Calculated properties

crystal & space group & case & functional & remark & result \\
\hline
S2Te3Y6Zn & #12 & - & r2SCAN+rVV10 & - & reflectance (λ = 450 nm) 26 %; reflectance (λ = 550 nm) 30 %; reflectance (λ = 633 nm) 35 %; reflectance (λ = 650 nm) 35 % \\
B6Ba8EuN12 & #221 & - & r2SCAN meta-GGA & - & mean Ba Bader volume 25.5 Å³; mean Eu Bader volume 17.9 Å³; mean B Bader volume 4.0 Å³; mean N Bader volume 21.4 Å³ \\
BiLaO2Te & #107 & - & r2SCAN meta-GGA & - & maximum phonon wavenumber 506 cm-1; ω_LO,max at Γ 495 cm-1; average phonon frequency ⟨ω⟩ 198 cm-1; θ_D (from mean phonon frequency) 380 K; largest gap in the phonon spectrum 53 cm-1; zero-point vibrational energy 36.9 meV atom⁻¹ \\
La2O4Sr & #63 & - & r2SCAN shifted to the HSE06 gap & - & threshold energy for direct absorption of 1 per micrometer 4.60 eV; calculated absorption onset relative to the band gap 0.55 eV; threshold energy for direct absorption of 10 per micrometer 5.79 eV; coefficient of direct absorption for 589 nm light 0.00 per μm; ideal solar cell efficiency for a 0.5 μm thick absorber with direct absorption only 0.0 % \\
Al3Pd4Sc2 & #64 & - & r2SCAN meta-GGA & - & ħω_p (intraband, unscreened) 3.30 eV; unscreened plasma energy (minimum over polarisation directions) 3.10 eV; position of the lowest plasmon resonance 12.49 eV; −ε′/ε″ (633 nm) 0.29; solar absorptivity of the opaque material 40 %; visible light transmission (VLT) through a 10 nm film 33 % \\
Ba3O9Ru2 & #167 & absolute temperature 300 K & r2SCAN meta-GGA & - & median MFP of heat-carrying phonons 20 nm; median phonon group velocity (heat-carrying modes) 2.2 km/s; median heat-carrier lifetime 7.9 ps \\
OZr4 & #221 & - & MACE-MPA-0 (machine-learned potential) & - & enthalpy of formation -1.13 eV atom⁻¹ \\
InGa2Te3 & C2/m & Ga vacancy, site 4i at 0.24 0 0.29 & HSE06 hybrid DFT & further charges may be stable & ε(0/−) − E_v 0.05 eV; E_c − ε(0/−) 1.56 eV; ε(−/3−) − E_v 1.49 eV; E_c − ε(−/3−) 0.13 eV \\